Computed values

HSE06 run on Sr2(CN2)F2 in P-3m1, no. 164 finished: electronic permittivity = 2.49, refractive index = 1.58, birefringence = 0.181, reflectance below the gap = 0.050, electronic polarisability = 9.31 Å³ per formula unit
r²SCAN run on clinohedrite (CaZnSiO4·H2O) finished: electronic permittivity = 2.86, ionic permittivity = 4.52, refractive index = 1.69, birefringence = 0.004, reflectance below the gap = 0.066, electronic polarisability = 9.74 Å³ per formula unit [expt.: refractive index = 1.667 (clinohedrite, at 589 nm, single value for biaxial crystal), size of the birefringence = 0.007 (clinohedrite, single crystal, at 589 nm)]
PBEsol+U run on barium copper iron fluoride Ba2Cu2FeF12 in P-1, no. 2 finished: electronic permittivity = 3.18, ionic permittivity = 8.71, refractive index = 1.78, birefringence = 0.095, reflectance below the gap = 0.079, electronic polarisability = 22.9 Å³ per formula unit
r²SCAN run on TbB3O6 in C2/c finished: electronic permittivity = 3.15, ionic permittivity = 5.63, refractive index = 1.77, birefringence = 0.082, reflectance below the gap = 0.078, electronic polarisability = 9.55 Å³ per formula unit
r²SCAN run on thorium sulfide Th2S5 in Pbcn, no. 60 finished: electronic permittivity = 10.1, ionic permittivity = 16.9, refractive index = 3.18, birefringence = 0.530, reflectance below the gap = 0.272, electronic polarisability = 27.0 Å³ per formula unit
HSE06 run on potassium iron chloride KFeCl4 in Pnna, no. 52 finished: electronic permittivity = 2.75, refractive index = 1.66, birefringence = 0.036, reflectance below the gap = 0.061, electronic polarisability = 14.7 Å³ per formula unit
HSE06 run on magnesium zinc tungsten nitride Mg2ZnWN4 in I-42m, no. 121 finished: electronic permittivity = 4.97, refractive index = 2.23, birefringence = 0.166, reflectance below the gap = 0.145, electronic polarisability = 13.7 Å³ per formula unit
HSE06 run on CaBe(PO4)F in P21/c, no. 14 finished: electronic permittivity = 2.51, refractive index = 1.58, birefringence = 0.030, reflectance below the gap = 0.051, electronic polarisability = 7.06 Å³ per formula unit [expt.: refractive index = 1.556 (herderite, at 589 nm, least principal value)]